Calculated properties

PET-MAD-S 1.6 (machine-learned potential) run on ZnCa₂N₂ (I4/mmm) finished: volume of the conventional unit cell (Z = 2) = 159.4 Å³, volume per atom = 15.94 Å³
r2SCAN run on Pd₂TiHfGe₄ (P4mm) finished: volume of the conventional unit cell (8 atoms) = 131.1 Å³, volume per atom = 16.38 Å³
PBEsol run on Al₂IrHf (Cmcm) finished: volume of the conventional unit cell = 265.6 Å³, number of atoms in the cell = 16
Stillinger-Weber (force field) run on Zn₅Cd₃S₆Te₂ (P3m1) finished: volume of the conventional unit cell (16 atoms) = 380.9 Å³
PBE run on AlInN₂ (P3m1) finished: volume of the conventional unit cell = 53.03 Å³, number of atoms in the cell = 4
r2SCAN+rVV10 run on Pd8Se (I4/mmm) finished: volume of the conventional unit cell = 268.9 Å³, number of atoms in the cell = 18
PBEsol run on Cr₂Y₂C₃ (C2/m) finished: volume of the conventional unit cell = 183.0 Å³, number of formula units Z = 2, volume per atom = 13.07 Å³
HISS run on Zn₃FeTe₄ (P-42m) finished: volume of the conventional unit cell = 231.5 Å³, number of formula units Z = 1
MS2 run on Na2SrSbF (P4/mmm) finished: volume of the conventional unit cell = 116.7 Å³, number of formula units Z = 1, volume per atom = 23.33 Å³
CHGNet 0.3.0+D3(BJ) (machine-learned potential) run on copper aluminum disulfide (CuAlS₂) (P1) finished: volume of the conventional unit cell (16 atoms) = 287.3 Å³
PBE run on hexagonal-diamond Ge (P63/mmc) finished: volume of the conventional unit cell = 95.28 Å³, number of atoms in the cell = 4
r2SCAN+D3(BJ) run on KNaCaSn (F-43m) finished: volume of the conventional unit cell (16 atoms) = 477.3 Å³, volume per atom = 29.83 Å³
PBEsol run on RbAg3I6 (Cmmm) finished: volume of the conventional unit cell (Z = 2) = 717.8 Å³
r2SCAN run on GaZnPt₂ (P4/mmm) finished: volume of the conventional unit cell = 57.68 Å³, number of atoms in the cell = 4
PBE run on Ga₃AlP₃As (Cm) finished: volume of the conventional unit cell = 344.3 Å³, number of formula units Z = 2
r2SCAN+rVV10 run on RuAg₈Sb₇S₈ (P1) finished: volume of the conventional unit cell = 599.3 Å³, number of formula units Z = 1, volume per atom = 24.97 Å³
r2SCAN run on Ca2Pt2Ge (C2/c) finished: volume of the conventional unit cell (Z = 4) = 420.6 Å³
MACE-MPA-0+D3(BJ) (machine-learned potential) run on Al₂Li₂SeTe₃ (C2) finished: volume of the conventional unit cell = 433.8 Å³, number of atoms in the cell = 16
r2SCAN run on Ti₂B (R3m) finished: volume of the conventional unit cell (hexagonal axes) = 238.6 Å³, number of formula units Z = 6, volume per atom = 13.26 Å³
MACE-MPA-0 (machine-learned potential) run on VAu6Zn (P4/mmm) finished: volume of the conventional unit cell (8 atoms) = 138.3 Å³, volume per atom = 17.29 Å³
r2SCAN run on NbNi4Ir (F-43m) finished: volume of the conventional unit cell (Z = 4) = 288.5 Å³
PBEsol run on MoZr₂HfC₂N₂ (Cm) finished: volume of the conventional unit cell (Z = 2) = 193.2 Å³
r2SCAN+D4 run on Br2Cl (C2) finished: volume of the conventional unit cell (12 atoms) = 377.2 Å³
PBEsol run on lutetium monotelluride (LuTe) (P-6m2) finished: volume of the conventional unit cell = 53.17 Å³, number of formula units Z = 1
PET-OMat-S (machine-learned potential) run on lanthanum nickel borocarbide (LaNi₂B₂C) (I4/mmm) finished: volume of the conventional unit cell = 140.5 Å³, number of atoms in the cell = 12, volume per atom = 11.71 Å³
EAM (force field) run on MoTi (Pm-3m) finished: volume of the conventional unit cell (Z = 1) = 32.75 Å³
MACE-MPA-0 (machine-learned potential) run on Zn2Sn2GeO8 (C2/m) finished: volume of the conventional unit cell = 353.8 Å³, number of formula units Z = 2
PBEsol run on Rb2ZnGeSe4 (P4/nbm) finished: volume of the conventional unit cell (Z = 2) = 439.4 Å³, volume per atom = 27.47 Å³
HSE06 run on Al₄FeHf₃ (P4/mmm) finished: volume of the conventional unit cell = 134.2 Å³, number of formula units Z = 1
MACE-MPA-0+D3(BJ) (machine-learned potential) run on Pb₃Si₂GeCl₁₈ (R32) finished: volume of the conventional unit cell (hexagonal axes) = 2245 Å³, number of atoms in the cell = 72
r2SCAN run on RuV₃Te₆ (R-3) (remark: not the ground state) finished: volume of the conventional unit cell (hexagonal axes, Z = 3) = 722.8 Å³
PBEsol run on TiZr₅O₆ (P-6) finished: volume of the conventional unit cell (12 atoms) = 145.9 Å³